First-principles data

CaZr4S8 (R-3m) by r2SCAN meta-GGA => imaginary part of the interband dielectric function at 0.5 eV 7.1, imaginary part of the interband dielectric function at 0.75 eV 1.1, imaginary part of the interband dielectric function at 1 eV 0.21, imaginary part of the interband dielectric function at 1.25 eV 0.05, imaginary part of the interband dielectric function at 1.5 eV 0.07, imaginary part of the interband dielectric function at 2 eV 0.13
m-S3Ta by r2SCAN+rVV10 => pressure dependence ∂νi/∂P of the highest-frequency vibration -4.0 cm-1/GPa, mode Grüneisen parameter of the highest-frequency phonon -0.31, lowest mode Grüneisen parameter γi, excluding modes below 50 cm-1 -0.47, bulk modulus of elasticity 41 GPa